Within r²SCAN+rVV10, Sr2CaAs2 (Ibam, #72) is found to have a conventional cell volume of 635.6 Å³ and a number of formula units Z of 4.
Within DFT-PBEsol, YWN3 (Pm, #6) is found to have a conventional cell volume (5 atoms) of 74.74 Å³ and a volume per atom of 14.95 Å³.